Task: estimate the r2SCAN result for Ti3Mo3AgAl [R3].
Answer: unit-cell volume (hexagonal axes, Z = 3) 381.8 Å³

Q: What does MACE-MPA-0 (machine-learned potential) give for Pt$_{4}$Cr [I4/m, tetragonal] (remark: not the ground state)?
A: The unit-cell volume is 151.4 Å³, the number of formula units Z is 2 and the volume per atom is 15.14 Å³.

Q: What does PET-OMAD-S+D3(BJ) (machine-learned potential) give for Cd$_{5}$SSe$_{2}$Te$_{2}$ [Imm2, orthorhombic]?
A: The unit-cell volume is 574.6 Å³ and the number of formula units Z is 2.

Q: What does r2SCAN give for Hf2InO [P63/mmc]?
A: The unit-cell volume is 132.2 Å³ and the number of atoms in the cell is 8.

Task: estimate the r2SCAN result for InNi$_{4}$Sr$_{2}$Sb$_{3}$ [P$\bar{4}$m2, tetragonal].
Answer: unit-cell volume 204.8 Å³ and number of atoms in the cell 10

Q: What does PBEsol give for zirconium boride [Cmmm, orthorhombic]?
A: The unit-cell volume is 60.29 Å³, the number of formula units Z is 2 and the volume per atom is 10.05 Å³.

Q: What does PBEsol give for Co [Fm-3m]?
A: The unit-cell volume is 41.42 Å³ and the number of atoms in the cell is 4.

Q: What does r2SCAN+U give for Li3MnAl3O8 [R-3m]?
A: The unit-cell volume (hexagonal axes, 45 atoms) is 390.6 Å³ and the volume per atom is 8.680 Å³.

Q: What does r2SCAN give for In$_{6}$PAs$_{3}$Sb$_{2}$ [P$\bar{4}$m2, tetragonal]?
A: The unit-cell volume (Z = 1) is 362.0 Å³.

Task: estimate the PBEsol result for GaMg$_{2}$Ba$_{2}$ [C2/c, monoclinic].
Answer: unit-cell volume (20 atoms) 652.3 Å³

Q: What does LDA give for GaInNAs [R3m, rhombohedral]?
A: The unit-cell volume (hexagonal axes) is 220.8 Å³, the number of atoms in the cell is 12 and the volume per atom is 18.40 Å³.

Task: estimate the r2SCAN result for GaMgYLa [P4mm, tetragonal].
Answer: unit-cell volume (4 atoms) 108.0 Å³

Task: estimate the r2SCAN+rVV10 result for TaPmBr$_{8}$ [P$\bar{1}$, triclinic].
Answer: unit-cell volume 1333 Å³, number of atoms in the cell 40 and volume per atom 33.32 Å³

Q: What does PBE give for Fe3Ni4 [C2/m]?
A: The unit-cell volume is 158.2 Å³ and the number of formula units Z is 2.

Q: What does MACE-MPA-0 (machine-learned potential) give for HfZrC2 [R3m]?
A: The unit-cell volume (hexagonal axes) is 193.6 Å³ and the number of formula units Z is 3.

Task: estimate the r2SCAN+U result for Ac2MgVO6 [Pmna].
Answer: unit-cell volume 250.4 Å³ and number of formula units Z 2

Q: What does PET-MAD-S 1.6+D3(BJ) (machine-learned potential) give for NaScSTe [Cc]?
A: The unit-cell volume (Z = 4) is 396.0 Å³ and the volume per atom is 24.75 Å³.

Q: What does optB88-vdW give for caesium tetrachlorocuprate [Pnma, orthorhombic]?
A: The unit-cell volume is 894.9 Å³, the number of atoms in the cell is 28 and the volume per atom is 31.96 Å³.

Task: estimate the vdW-DF2 result for CuAgBr$_{6}$ [P312, trigonal].
Answer: unit-cell volume (Z = 1) 229.6 Å³

Task: estimate the r2SCAN+rVV10 result for TaCsS$_{3}$ [P6$_{3}$/mmc, hexagonal].
Answer: unit-cell volume (Z = 2) 270.4 Å³

Q: What does PBEsol give for B2 GaCo?
A: The unit-cell volume (Z = 1) is 23.28 Å³.

Q: What does r2SCAN give for BiGd$_{3}$ [Pm$\bar{3}$m, cubic]?
A: The unit-cell volume (Z = 1) is 121.3 Å³.

Task: estimate the r2SCAN result for Ga$_{2}$Ag$_{4}$Ca [P4$_{2}$/mnm, tetragonal].
Answer: unit-cell volume (Z = 2) 271.0 Å³

Q: What does optB88-vdW give for BiNbLi$_{2}$O$_{6}$ [R3, rhombohedral]?
A: The unit-cell volume (hexagonal axes, 30 atoms) is 359.2 Å³.